Computed values

When C₂InSbZr₄ (P6̄m2, hexagonal) is calculated with DFT (r2SCAN), the M_tot per f.u. is 0.00 μB.
When Ba₄Ir₂MgO₁₂Zn (P2₁/m, monoclinic) is calculated with DFT (r2SCAN), the M_tot per f.u. is 0.00 μB.
We ran DFT (r2SCAN) on B₂O₆RbTa (Cmcm, orthorhombic) and found that its M_tot per f.u. is 0.00 μB.
We ran DFT (r2SCAN) on Ga₅MnNi₆ (Cmmm, orthorhombic) and found that its M_tot per f.u. is 0.00 μB.
When Co₈Nb₃Zn (P3m1, trigonal) is calculated with DFT (PBEsol) (remark: another spin order may be lower), the M_tot per f.u. is 2.65 μB.
We ran DFT (r2SCAN) on B₂Pa (P6/mmm, hexagonal) and found that its M_tot per f.u. is 0.00 μB.
We ran DFT (r2SCAN) on AlBO3 (C2/c) and found that its M_tot per f.u. is 0.00 μB.
We ran DFT (r2SCAN) on AlBe₃LiMg (R3m, rhombohedral) and found that its M_tot per f.u. is 0.00 μB.